First-principles data

crystal & symmetry & method & remark & result \\
\hline
In1 Ni1 Ta1 & F$\bar{4}$3m & r2SCAN & - & magnetic moment per formula unit 0.00 μB \\
Ni5 Sn1 & Cmmm & PBEsol & - & net moment per formula unit 0.24 μB \\
Sm1 Zn5 & P6/mmm & PBEsol+SOC & other calculations of this phase find no net moment & total spin moment 5.78 μB/formula unit \\
Cr1 Mn3 Te8 & R$\bar{3}$m & r2SCAN+rVV10 & - & magnetic moment 11.70 μB per formula unit \\
F6 In1 Sc1 & R$\bar{3}$ & r2SCAN0 & - & total magnetic moment 0.00 μB per formula unit \\
Ca3Cd2As2Se2 & R-3m & r2SCAN+rVV10 & - & magnetic moment 0.00 μB/formula unit \\
Cd1 Mg3 O4 & Pmn2$_{1}$ & r2SCAN & - & magnetic moment per formula unit 0.00 μB \\
CaZrSi2O7 & C2 & r2SCAN & - & total spin moment 0.00 μB per formula unit \\
Si3S7 & P-1 & r2SCAN+rVV10 & - & total magnetic moment 0.00 μB per formula unit \\
Fe1 Ni2 Pt2 & C2/m & HSE06 & another spin order may be lower & magnetic moment 5.32 μB per formula unit \\
Cl3 Cr2 I3 & Amm2 & HSE03 & another spin order may be lower & net magnetisation per formula unit 6.0 μ_B \\
manganese(II) oxide & P4$_{2}$/mmc & PBE & not the ground state & net magnetic moment 3.49 μB per formula unit \\